Within r2SCAN+U, monoclinic LiV6O13 in C2/m, No. 12 is found to have a formation energy from the elements of -2.42 eV per atom.
Within r2SCAN, monoclinic Cu2ZnSiSe2S2 in C2, No. 5 (remark: signs depend on the cell's orientation) is found to have a piezoelectric modulus d34 of -1.3 pC/N and a piezoelectric modulus d36 of -1.0 pC/N.
Within HSE06, trigonal RaAs2O6 in P-31m, No. 162 is found to have an a-axis length of 4.896 Å, a cell parameter along the c axis of 6.031 Å, a mass density of 6.258 g cm⁻³, an average nearest-neighbor distance ⟨d_NN⟩ of 1.936 Å and a minimum interatomic distance of 1.835 Å.
A neutral O vacancy (VO) (site 4 of 5) in monoclinic NbTi5O12 in C2/m, No. 12 (relative to the pure elements, supercell of 36 atoms) was studied in MACE-MPA-0 (machine-learned potential), where its formation enthalpy equals 5.07 eV.
monoclinic SrS3O10 in P2_1/c, No. 14 was studied in r2SCAN, where its shortest S–O distance equals 1.43 Å and its shortest Sr–O distance equals 2.52 Å.
Within r2SCAN + spin-orbit coupling, electrons in Zn2TiO4 in Imma is found to have an absolute Seebeck coefficient S(T = 900 K) at doping level N = 1e+18 cm⁻³ of -688 μV K⁻¹, an absolute Seebeck coefficient S(T = 900 K) at doping level N = 1e+19 cm⁻³ of -490 μV K⁻¹, an absolute Seebeck coefficient S(T = 900 K) at doping level N = 1e+20 cm⁻³ of -298 μV K⁻¹ and an absolute Seebeck coefficient S(T = 900 K) at doping level N = 1e+21 cm⁻³ of -134 μV K⁻¹.
Within r2SCAN, orthorhombic La2Ru2Cu in Immm, No. 71 is found to have an average imaginary part of the interband relative permittivity (800–2500 nm) of 31.
Within r2SCAN + spin-orbit coupling, p-type carriers in orthorhombic Sr2MgBiP in Cmc2_1, No. 36 (remark: The undoped crystal's own electrons and holes change the coefficient by 10 μV/K or more up to 10¹⁸ per cm³ at 900 K, and the second set's often at heavier doping and lower temperature too. Those values hang on the gap, and on giving electrons and holes the same relaxation time. r2SCAN usually makes a gap too narrow. HSE06 gives these bands a gap of 0.95 eV) is found to have an absolute Seebeck coefficient S(T = 600 K) at doping level N = 1e+18 cm⁻³ of 458 μV K⁻¹, an absolute Seebeck coefficient S(T = 600 K) at doping level N = 1e+19 cm⁻³ of 269 μV K⁻¹, an absolute Seebeck coefficient S(T = 600 K) at doping level N = 1e+20 cm⁻³ of 129 μV K⁻¹ and an absolute Seebeck coefficient S(T = 600 K) at doping level N = 1e+21 cm⁻³ of 52 μV K⁻¹.
Within r2SCAN, tetragonal LaRuRhGa2 in I-4m2, No. 119 is found to have a Fermi-level density of states of 0.33 per eV per atom.
Within r2SCAN, Ti2Ni in Fd-3m is found to have an interband part of Im ε(ω) at a photon energy of 0.5 eV of 74, an interband part of Im ε(ω) at a photon energy of 0.75 eV of 40, an interband part of Im ε(ω) at a photon energy of 1 eV of 34, an interband part of Im ε(ω) at a photon energy of 1.25 eV of 27, an interband part of Im ε(ω) at a photon energy of 1.5 eV of 25 and an interband part of Im ε(ω) at a photon energy of 2 eV of 24.
monoclinic La4Ru4AlGa in C2, No. 5 was studied in TASK, where its near-Fermi-level density of states (DOS, window half-width ≈ 0.2 eV) equals 0.403 states/eV per atom.
Within r2SCAN, orthorhombic Hf2Ga2Al in Fdd2, No. 43 is found to have a hafnium 5d occupation number per atom of 3.1, a centroid of the occupied Hf 5d PDOS (E_F = 0) of -1.92 eV, a gallium 4s occupation number per atom of 1.0, a centroid of the occupied Ga 4s PDOS (E_F = 0) of -6.98 eV, a gallium 4p occupation number per atom of 2.3 and a centroid of the occupied Ga 4p PDOS (E_F = 0) of -3.29 eV.
Si substituting for Ge (next to 2 Ge and 8 Hf) in Hf4MoGe3 in C2/c (1 in 12) was studied in HISS, where its near-Fermi-level density of states (DOS, window half-width ≈ 0.4 eV) equals 0.335 states/eV per atom.
A neutral O vacancy (VO) in monoclinic TlSmW2O8 in C2/c, No. 15 was studied in r2SCAN (remark: 4f moments left out), where its change in total supercell magnetisation on introducing a vacancy equals 0.00 μ_B.
Within r2SCAN, orthorhombic V4W3Mo in Pmmm, No. 47 (remark: metallic, and in good metals electrons carry most of the heat) is found to have a Pugh's ratio B/G of 4.01, a P-wave velocity V_P of 5.24 km/s, a sound velocity v_T (shear mode) of 2.27 km/s, an average speed of sound of 2.56 km/s, a characteristic Debye temperature Θ of 313 K and a minimal lattice thermal conductivity (k_min) of 0.92 W/m-K.
triclinic Ca2AlTiSi2O9F in P1, No. 1 was studied in HSE06, where its optical dielectric constant equals 3.10, its refractive index equals 1.76, its optical anisotropy Δn equals 0.074, its sub-gap reflectivity R equals 0.076 and its electronic polarisability equals 17.6 Å³ per formula unit.